DFT results

According to PBE, Ba2ScTaS6 (No. 14) has a volume of the conventional unit cell (Z = 2) of 483.0 Å³.
According to r2SCAN, Nb2VC2 (No. 166) has a unit cell volume (hexagonal axes) of 180.3 Å³ and a number of atoms in the cell of 15.
According to PET-MAD-S 1.6 (machine-learned potential), Ga2AlAs3 (No. 119) has a unit-cell volume (12 atoms) of 274.3 Å³.
According to HSE06, NaLaSe2 (No. 166) has a volume of the unit cell (hexagonal axes) of 343.6 Å³, a number of formula units Z of 3 and a volume per atom of 28.64 Å³.
According to rigid-ion Morse (force field), Mg3Zr2O7 (No. 36) has a unit cell volume (Z = 4) of 556.8 Å³.
According to PBEsol, Cs2AgInCl6 double perovskite (Fm-3m) has a volume of the unit cell of 1119 Å³, a number of formula units Z of 4 and a volume per atom of 27.97 Å³.
According to r2SCAN, Tl2RhF5 (No. 123) has a unit cell volume (8 atoms) of 152.2 Å³.
According to MACE-MPA-0 (machine-learned potential), Nd2CoO4 (No. 69) (remark: not the ground state) has a cell volume V of 369.6 Å³ and a number of formula units Z of 4.
At the r2SCAN+rVV10 level, TiPtSi (No. 216) shows a unit-cell volume (12 atoms) of 200.6 Å³ and a volume per atom of 16.72 Å³.
At the r2SCAN level, In2Al2PSb3 (R3m) shows a unit-cell volume (hexagonal axes) of 715.4 Å³, a number of atoms in the cell of 24 and a volume per atom of 29.81 Å³.
At the r2SCAN+rVV10 level, CsIBr2 (Pbam) shows a volume of the unit cell of 326.6 Å³, a number of formula units Z of 2 and a volume per atom of 40.82 Å³.
According to r2SCAN, B5AlP5As (No. 156) has a unit cell volume of 159.5 Å³ and a number of atoms in the cell of 12.
According to PBEsol, Al3BAs4 (No. 215) has a unit cell volume (Z = 1) of 163.2 Å³.
According to SevenNet-l3i5 (machine-learned potential), La5InSc2O12 (No. 1) has a unit-cell volume of 322.8 Å³, a number of formula units Z of 1 and a volume per atom of 16.14 Å³.
According to r2SCAN, Ti2W2AlC3 (No. 194) has a unit cell volume (16 atoms) of 188.8 Å³ and a volume per atom of 11.80 Å³.
At the rigid-ion Morse (force field) level, ZrGeO4 (No. 119) (remark: doubtful: it relaxed to a cell whose proportions differ from the given one's by over 8%) shows a cell volume of 147.9 Å³ and a number of atoms in the cell of 12.
According to MEAM (force field), CoPd (No. 227) has a conventional cell volume (32 atoms) of 418.4 Å³ and a volume per atom of 13.08 Å³.
At the r2SCAN+D4 level, Sn2Ta2O7 (Fd-3m) shows a unit cell volume of 1196 Å³ and a number of atoms in the cell of 88.
At the r2SCAN level, Mg2Ti3Pt23 (No. 123) shows a unit cell volume of 423.9 Å³ and a number of atoms in the cell of 28.
At the r2SCAN+rVV10 level, Cu3Ga5As2Te6 (No. 217) shows a unit cell volume of 1651 Å³ and a number of atoms in the cell of 64.
According to SevenNet-0 (machine-learned potential), HfZr2SiO8 (No. 82) has a conventional cell volume of 263.0 Å³, a number of formula units Z of 2 and a volume per atom of 10.96 Å³.
According to r2SCAN, Zr2Pt (No. 139) has a volume of the unit cell (6 atoms) of 119.6 Å³ and a volume per atom of 19.93 Å³.
At the PET-MAD-S 1.6 (machine-learned potential) level, BaZrSe3 (P63/mmc) shows a volume of the conventional unit cell (Z = 2) of 288.6 Å³ and a volume per atom of 28.86 Å³.
According to rev-vdW-DF2, Al5B2N5P2 (No. 160) has a volume of the conventional unit cell (hexagonal axes, Z = 3) of 440.7 Å³.